With r2SCAN, we obtain for the 193Ir Mössbauer spectrum of NiIr3Ge4 (Pm) a ⟨δ⟩ relative to Ir metal of -0.56 mm/s. With r2SCAN, we obtain for ZrLu2O5 (Cmcm) an energy above the hull (EAH) of 37 meV/atom, an atomization energy per atom of 7.36 eV/atom and a density ρ of 7.24 g/cm3. Calculations on TiHfMgO5 (Cmc21) (+2.4% biaxial strain parallel to (001)) with DD-RSH-CAM yield a theoretical band gap of 6.35 eV. With r2SCAN, we obtain for Ti30YC31 (R-3) a V/N of 10.3 A^3/atom. Calculations on Sc6Mg2N (Fm-3m) with rMS-RPBEl yield a V/N of 21.8 A^3/atom. Calculations on CdN3 (P21/c) (at p = 4 GPa) with HSE06+D3 yield a V/N of 13.8 A^3/atom. Calculations on Fe2RhGe (F-43m) with r2SCAN yield an unscreened intraband plasma energy of 5.40 eV, a lowest plasmon frequency of 9.03 eV, a plasmonic quality factor −ε1/ε2 at 633 nm of 0.34, an αs (opaque sample) of 42 %, a visible light transmittance of a 10 nm film of 26 % and a mean imaginary part of the interband dielectric function from 800 to 2500 nm of 20. With HSE06, we obtain for CuIr4RuW2(11-20) surface (P3m1) (6.8 Å thick) a vacuum work function of 4.50 eV. Calculations on V3PtB4 (Pmmm) with PBEsol yield a near-Fermi-level density of states (DOS, window half-width ≈ 0.2 eV) of 0.804 states/eV per atom, a Voigt–Reuss–Hill shear modulus of 158.9 GPa, an E_VRH of 401.4 GPa, a Poisson's ratio (Voigt–Reuss–Hill average) of 0.263, a polycrystalline longitudinal elastic wave velocity vl of 7.512 km/s and a speed of sound (shear waves, polycrystal) of 4.258 km/s. With r2SCAN, we obtain for CdCaGe (P4/nmm) (constrained to the CaMgGe lattice) a near-Fermi-level density of states (DOS, window half-width ≈ 0.2 eV) of 0.161 states/eV per atom. Calculations on Ga10Se13 (R3) with r2SCAN+rVV10 yield a heat of formation of -0.67 eV/atom. Calculations on a neutral Fe-on-La antisite in LaTi2FeO6 (R3) (40-atom cell, from the pure elements) with r2SCAN yield a formation energy E_f of 5.02 eV. With r2SCAN, we obtain for V5Fe4Co (P4/mmm) a plasma energy of 3.81 eV, a r.m.s. Fermi speed of 2.84 ×10⁵ m/s, a bulk resistivity × electron mean free path of 10.5 ×10⁻¹⁶ Ω m², a lowest plasma frequency ωp of 2.76 eV, an ωp,max of 4.23 eV and a best-axis ρλ of 8.66 ×10⁻¹⁶ Ω m². With r2SCAN, we obtain for Pt4PdSr2Sb3 (P-4m2) a Re εr at 633 nm wavelength of -0.67 and an imaginary part of the relative permittivity at 633 nm of 17. Calculations on Mn2FeNbO6 (R3) with r2SCAN+U yield a B0 of 167 GPa. With r2SCAN, we obtain for SrRhTeO6 (P312) an in-plane electron effective mass m*ab of 6.1 m_0 and an effective electron mass in the c direction of 23 m_0. Calculations on 4H-SiC (P63mc) (P63mc starting geometry (form 2)) with TPSS yield a theoretical band gap of 2.20 eV. When SiC (P63mc) is measured, the band gap is 3.26 eV (4H, below 5 K). With r2SCAN + spin-orbit coupling, we obtain for holes in KHgF3 (Pm-3m) (remark: The undoped crystal's own electrons and holes change the coefficient by 10 μV/K or more up to 10¹⁸ per cm³ at 900 K, and the second set's often at heavier doping and lower temperature too. Those values hang on the gap, and on giving electrons and holes the same relaxation time. r2SCAN usually makes a gap too narrow. HSE06 gives these bands a gap of 2.16 eV) a Seebeck coefficient at 900 K and a carrier concentration of 1e+18 cm⁻³ of 453 μV K⁻¹, a Seebeck coefficient at 900 K and a carrier concentration of 1e+19 cm⁻³ of 566 μV K⁻¹, a Seebeck coefficient at 900 K and a carrier concentration of 1e+20 cm⁻³ of 373 μV K⁻¹ and a Seebeck coefficient at 900 K and a carrier concentration of 1e+21 cm⁻³ of 175 μV K⁻¹. With r2SCAN + spin-orbit coupling, we obtain for holes in AgYSrSeS2 (Cmcm) a peak τ-scaled power factor σS²/τ at 300 K of 9.4 ×10¹⁰ W/(m K² s), a peak τ-scaled power factor σS²/τ at 600 K of 24 ×10¹⁰ W/(m K² s) and a peak τ-scaled power factor σS²/τ at 900 K of 35 ×10¹⁰ W/(m K² s). With HSE06 + spin-orbit coupling, we obtain for electrons in CaYCuSe3 (Cmcm) a Seebeck coefficient at 900 K and a carrier concentration of 1e+18 cm⁻³ of -597 μV K⁻¹, a Seebeck coefficient at 900 K and a carrier concentration of 1e+19 cm⁻³ of -399 μV K⁻¹, a Seebeck coefficient at 900 K and a carrier concentration of 1e+20 cm⁻³ of -209 μV K⁻¹ and a Seebeck coefficient at 900 K and a carrier concentration of 1e+21 cm⁻³ of -68 μV K⁻¹. Calculations on Sr2LaGaO (P4/mmm) with r2SCAN+rVV10 yield a theoretical band gap of 0.00 eV. Calculations on PbCd2Se2Te (Immm) with PET-OMAD-S (machine-learned potential) yield a lowest ω_opt(Γ) (< 0 if imaginary) of -66.88 1/cm. With r2SCAN with HSE06 band edges, we obtain for cadmium-site lithium (Li_Cd) in CdCu2SiSe2S2 (C2) (in the growth environment that most promotes this defect) a formation energy (charge 0, Fermi level at VBM) of 0.78 eV and a formation energy (charge -1, Fermi level at VBM) of 0.87 eV. Calculations on La2CSe (R-3m) with r2SCAN yield a mean Bader charge on lanthanum atoms of 1.69 e, a mean Bader charge on carbon atoms of -2.06 e and a mean Bader charge on selenium atoms of -1.33 e. Calculations on the 193Ir Mössbauer spectrum of FeNi2Ir (Pmmn) with r2SCAN yield an Ir isomer shift relative to Ir metal of 0.62 mm/s. With PBEsol, we obtain for Mn2TaHf (P4/mmm) a V/N of 14.4 A^3/atom. Calculations on C15H15F2NO3 (P-1) with r2SCAN+rVV10 yield a V/N of 9.0 A^3/atom. With HSE06, we obtain for K6O2Te (P-31m) a heat of formation of -1.03 eV/atom. Calculations on Y2Pd3PtAl4 (P-4m2) with r2SCAN yield a spectral position of the reflectivity minimum of 400 nm and a reflectivity at the bottom of the spectral dip of 27 %. With r2SCAN+U, we obtain for FeAlB2O6 (R-3) a V/N of 8.5 A^3/atom. With HSE06, we obtain for C12H8MnN8 (P21) a theoretical min. direct gap of 3.25 eV. With BEEF-vdW, we obtain for CdPb4Te2Se3 (Cm) a CBM effective mass of 0.25 m_0.